DFT results

formula, space group, theory, result
half-Heusler LiAlSi, -, DFT-r2SCAN, cell volume V 207.2 Å³; number of formula units Z 4; volume per atom 17.27 Å³
MgO, Fm-3m, DFT-PBE, cell volume V (8 atoms) 76.53 Å³; volume per atom 9.566 Å³
Na3ReO4, Imm2, DFT-PBEsol, cell volume V 251.2 Å³; number of atoms in the cell 16
Mn2FeCoNi12, I4/mmm, DFT-PBEsol, cell volume V 341.8 Å³; number of atoms in the cell 32; volume per atom 10.68 Å³
Ag16ZnGa6B8PoS32, I-4, DFT-r2SCAN, cell volume V (128 atoms) 2450 Å³
RbKCu2C4, P-4m2, DFT-PBEsol, cell volume V 185.2 Å³; number of formula units Z 1; volume per atom 23.15 Å³
Cu(BF4)F, C2/c, DFT-r2SCAN, cell volume V (Z = 4) 341.9 Å³
TaVW3, Cmcm, DFT-r2SCAN, cell volume V 313.6 Å³; number of atoms in the cell 20
LaMg2Hg, Fm-3m, DFT-r2SCAN, cell volume V (Z = 4) 386.2 Å³
PaPtGe, P6_3/mmc, DFT-r2SCAN, cell volume V 245.0 Å³; number of atoms in the cell 12
SiC, I-4, DFT-r2SCAN, cell volume V (20 atoms) 215.5 Å³
MgCo6Si2Ge4, P-6m2, DFT-PBEsol, cell volume V (13 atoms) 159.7 Å³